Calculated properties

Task: estimate the r2SCAN+rVV10 result for triclinic CsLiZn2Br6 [P1, no. 1].
Answer: magnetic moment 0.0 μB per atom

Q: What does HSE06 + SOC give for hexagonal BaCdGe [P63/mmc, no. 194]?
A: The undoped Seebeck coefficient (a, 300 K) is -6 μV/K, the undoped Seebeck coefficient (a, 600 K) is 8 μV/K, the undoped Seebeck coefficient (a, 900 K) is 15 μV/K, the undoped Seebeck coefficient (c, 300 K) is -45 μV/K, the undoped Seebeck coefficient (c, 600 K) is -54 μV/K and the undoped Seebeck coefficient (c, 900 K) is -56 μV/K.

Q: What does HSE06 give for orthorhombic Np2OF8 [Immm, no. 71]?
A: The calculated least direct gap is 3.57 eV.

Q: What does r2SCAN give for orthorhombic YMg2Ni [Cmcm, no. 63]?
A: The calculated band gap is 0.0 eV.